DFT results

## RbLi2BN2 (I4/mmm)
PBEsol results
remark: doubtful: two programs disagree under PBEsol
κ_L,c(300 K): 2.381 W/m·K